First-principles data

According to r2SCAN meta-GGA, Ca3Pd4Ge4 [I-43m] has an energy above hull of 105 meV/atom, a cohesive energy of 4.17 eV/atom, a states at Fermi level of 0.47 per eV per atom, an unenhanced Sommerfeld coefficient of 12.1 mJ/(mol K²) and a density of 6.10 g/cm³.
At the r2SCAN meta-GGA level, ScZrCSe [P-6m2] shows an energy above hull of 54 meV/atom, a cohesive energy of 6.33 eV/atom, a states at Fermi level of 0.48 per eV per atom, an unenhanced Sommerfeld coefficient of 4.56 mJ/(mol K²) and a density of 5.75 g/cm³.
According to r2SCAN meta-GGA, NiPd3Al4 [P4/mmm] has an energy above hull of 35 meV/atom, a cohesive energy of 4.74 eV/atom, a states at Fermi level of 0.32 per eV per atom, an unenhanced Sommerfeld coefficient of 6.08 mJ/(mol K²) and a density of 7.42 g/cm³.
According to r2SCAN meta-GGA, ordered CaHf0.5Zr0.5P2 [P2/m] has an energy above hull of 0.0 meV/atom, a cohesive energy of 5.19 eV/atom, a states at Fermi level of 0.11 per eV per atom, an unenhanced Sommerfeld coefficient of 1.00 mJ/(mol K²), a density of 4.66 g/cm³ and a formation energy with spin-orbit coupling of -1.467 eV/atom.
At the r2SCAN meta-GGA level, Co4Cu [I4/m] shows an energy above hull of 90 meV/atom, a cohesive energy of 4.47 eV/atom, a states at Fermi level of 0.79 per eV per atom, an unenhanced Sommerfeld coefficient of 9.35 mJ/(mol K²) and a density of 9.11 g/cm³.
At the r²SCAN+U level, Ag2NiRhF8 [P2/m] shows an energy above hull of 40 meV/atom, a states at Fermi level of 0.19 per eV per atom, an unenhanced Sommerfeld coefficient of 5.3 mJ/(mol K²) and a density of 5.29 g/cm³.
According to r2SCAN meta-GGA, YMg2Pd4Zn [R-3m] has an energy above hull of 73 meV/atom, a cohesive energy of 3.87 eV/atom, a states at Fermi level of 0.42 per eV per atom, an unenhanced Sommerfeld coefficient of 8.00 mJ/(mol K²) and a density of 7.73 g/cm³.
At the r²SCAN+rVV10 level, Y2ZnSb [Amm2] shows an energy above hull of 49 meV/atom, a cohesive energy of 4.15 eV/atom, a states at Fermi level of 0.62 per eV per atom, an unenhanced Sommerfeld coefficient of 5.88 mJ/(mol K²), a density of 6.04 g/cm³ and a formation energy with spin-orbit coupling of -0.854 eV/atom.
At the r2SCAN meta-GGA level, Y2Ni3CuSn4 [P-4m2] shows an energy above hull of 28 meV/atom, a cohesive energy of 4.39 eV/atom, a states at Fermi level of 0.41 per eV per atom, an unenhanced Sommerfeld coefficient of 9.6 mJ/(mol K²), a density of 7.68 g/cm³ and a formation energy with spin-orbit coupling of -0.481 eV/atom.
At the r2SCAN meta-GGA level, Sc2AuAl [P4/mmm] shows an energy above hull of 60 meV/atom, a cohesive energy of 4.40 eV/atom, a states at Fermi level of 0.52 per eV per atom, an unenhanced Sommerfeld coefficient of 4.92 mJ/(mol K²), a density of 6.74 g/cm³ and a formation energy with spin-orbit coupling of -0.657 eV/atom.
According to r2SCAN meta-GGA, Ca5PdGa2 [I4/mcm] has an energy above hull of 61 meV/atom, a cohesive energy of 2.96 eV/atom, a states at Fermi level of 0.65 per eV per atom, an unenhanced Sommerfeld coefficient of 12.24 mJ/(mol K²) and a density of 3.31 g/cm³.
According to r2SCAN meta-GGA, HfNiAl5 [P4/mmm] has an energy above hull of 27 meV/atom, a cohesive energy of 4.59 eV/atom, a states at Fermi level of 0.33 per eV per atom, an unenhanced Sommerfeld coefficient of 5.53 mJ/(mol K²), a density of 5.55 g/cm³ and a formation energy with spin-orbit coupling of -0.454 eV/atom.
According to r2SCAN meta-GGA, CaMgSi2 [Pnma] has an energy above hull of 15 meV/atom, a cohesive energy of 3.66 eV/atom, a states at Fermi level of 0.12 per eV per atom, an unenhanced Sommerfeld coefficient of 1.12 mJ/(mol K²) and a density of 2.36 g/cm³.
According to r2SCAN meta-GGA, La4Pd3Si [Pmm2] has an energy above hull of 24 meV/atom, a cohesive energy of 4.90 eV/atom, a states at Fermi level of 0.72 per eV per atom, an unenhanced Sommerfeld coefficient of 13.52 mJ/(mol K²) and a density of 7.21 g/cm³.
At the r2SCAN meta-GGA level, YMnAl [Imma] shows an energy above hull of 0.0 meV/atom, a cohesive energy of 4.03 eV/atom, a states at Fermi level of 0.79 per eV per atom, an unenhanced Sommerfeld coefficient of 5.61 mJ/(mol K²) and a density of 4.69 g/cm³.
At the r²SCAN+rVV10 level, 1T'-TaTe2 [C2/m] shows an energy above hull of 0.0 meV/atom, a cohesive energy of 4.88 eV/atom, a states at Fermi level of 0.34 per eV per atom, an unenhanced Sommerfeld coefficient of 2.43 mJ/(mol K²), a density of 9.04 g/cm³ and a formation energy with spin-orbit coupling of -0.425 eV/atom. Measurements on TaTe2 (C2/m) find a density of 9.4 g/cm³.
At the r2SCAN meta-GGA level, UTaN2 [Pnma] shows an energy above hull of 0.0 meV/atom, a cohesive energy of 7.24 eV/atom, a states at Fermi level of 0.43 per eV per atom, an unenhanced Sommerfeld coefficient of 4.04 mJ/(mol K²), a density of 14.65 g/cm³ and a formation energy with spin-orbit coupling of -1.509 eV/atom.
According to r2SCAN meta-GGA, NbW2 [Fmmm] has an energy above hull of 12 meV/atom, a cohesive energy of 7.50 eV/atom, a states at Fermi level of 0.43 per eV per atom, an unenhanced Sommerfeld coefficient of 3.06 mJ/(mol K²), a density of 15.47 g/cm³ and a formation energy with spin-orbit coupling of -0.041 eV/atom.
At the r2SCAN meta-GGA level, La3ScAg4 [P4/mmm] shows an energy above hull of 30 meV/atom, a cohesive energy of 3.65 eV/atom, a states at Fermi level of 0.87 per eV per atom, an unenhanced Sommerfeld coefficient of 16.40 mJ/(mol K²) and a density of 7.26 g/cm³.
At the r²SCAN+U level, BiNi4O8 [R-3] shows an energy above hull of 133 meV/atom, a states at Fermi level of 0.06 per eV per atom, an unenhanced Sommerfeld coefficient of 1.8 mJ/(mol K²), a density of 6.40 g/cm³ and a formation energy with spin-orbit coupling of -0.876 eV/atom.
According to r2SCAN meta-GGA, PdPt2Cu2 [Cmmm] has an energy above hull of 92 meV/atom, a cohesive energy of 4.71 eV/atom, a states at Fermi level of 0.75 per eV per atom, an unenhanced Sommerfeld coefficient of 8.80 mJ/(mol K²), a density of 14.76 g/cm³ and a formation energy with spin-orbit coupling of -0.052 eV/atom.
According to r2SCAN meta-GGA, LiPuAs2 [Pm] has an energy above hull of 0.0 meV/atom, a cohesive energy of 3.65 eV/atom, a states at Fermi level of 0.13 per eV per atom, an unenhanced Sommerfeld coefficient of 1.20 mJ/(mol K²), a density of 8.16 g/cm³ and a formation energy with spin-orbit coupling of -1.003 eV/atom.
At the r2SCAN meta-GGA level, Y2Pt3CuGe4 [P-4m2] shows an energy above hull of 1 meV/atom, a cohesive energy of 5.32 eV/atom, a states at Fermi level of 0.42 per eV per atom, an unenhanced Sommerfeld coefficient of 10.0 mJ/(mol K²), a density of 10.25 g/cm³ and a formation energy with spin-orbit coupling of -0.840 eV/atom.
At the r2SCAN meta-GGA level, CaIr4B4 [P42/nmc] shows an energy above hull of 96 meV/atom, a cohesive energy of 6.61 eV/atom, a states at Fermi level of 0.37 per eV per atom, an unenhanced Sommerfeld coefficient of 7.83 mJ/(mol K²), a density of 13.24 g/cm³ and a formation energy with spin-orbit coupling of -0.434 eV/atom.
At the r2SCAN meta-GGA level, Ca3Mg2Pd4 [C2/m] shows an energy above hull of 44 meV/atom, a cohesive energy of 3.53 eV/atom, a states at Fermi level of 0.42 per eV per atom, an unenhanced Sommerfeld coefficient of 8.91 mJ/(mol K²) and a density of 4.95 g/cm³.
At the r²SCAN+rVV10 level, Ba2Ag [Pnma] shows an energy above hull of 7 meV/atom, a cohesive energy of 2.70 eV/atom, a states at Fermi level of 0.92 per eV per atom, an unenhanced Sommerfeld coefficient of 6.51 mJ/(mol K²) and a density of 4.68 g/cm³.
At the r2SCAN meta-GGA level, Y5PtZn4 [P4/mmm] shows an energy above hull of 15 meV/atom, a cohesive energy of 3.79 eV/atom, a states at Fermi level of 0.76 per eV per atom, an unenhanced Sommerfeld coefficient of 17.9 mJ/(mol K²), a density of 6.71 g/cm³ and a formation energy with spin-orbit coupling of -0.569 eV/atom.
At the r2SCAN meta-GGA level, HfNiSi [Pnma] shows an energy above hull of 0.0 meV/atom, a cohesive energy of 6.14 eV/atom, a states at Fermi level of 0.12 per eV per atom, an unenhanced Sommerfeld coefficient of 0.87 mJ/(mol K²), a density of 10.18 g/cm³ and a formation energy with spin-orbit coupling of -0.912 eV/atom.
At the r2SCAN meta-GGA level, ScZrN [P-6m2] shows an energy above hull of 86 meV/atom, a cohesive energy of 6.21 eV/atom, a states at Fermi level of 0.31 per eV per atom, an unenhanced Sommerfeld coefficient of 2.16 mJ/(mol K²) and a density of 5.22 g/cm³.
According to r²SCAN+rVV10, Cs2HgOH [P21/m] has an energy above hull of 84 meV/atom, a cohesive energy of 2.39 eV/atom, a states at Fermi level of 0.47 per eV per atom, an unenhanced Sommerfeld coefficient of 5.50 mJ/(mol K²), a density of 5.00 g/cm³ and a formation energy with spin-orbit coupling of -0.898 eV/atom.
At the r2SCAN meta-GGA level, HfFe3Zn9 [C2/m] shows an energy above hull of 73 meV/atom, a cohesive energy of 2.62 eV/atom, a states at Fermi level of 0.38 per eV per atom, an unenhanced Sommerfeld coefficient of 11.7 mJ/(mol K²), a density of 8.45 g/cm³ and a formation energy with spin-orbit coupling of -0.035 eV/atom.
At the r²SCAN+rVV10 level, PdSnTe3 [P21/m] shows an energy above hull of 71 meV/atom, a cohesive energy of 3.34 eV/atom, a states at Fermi level of 0.36 per eV per atom, an unenhanced Sommerfeld coefficient of 4.20 mJ/(mol K²), a density of 6.94 g/cm³ and a formation energy with spin-orbit coupling of -0.245 eV/atom.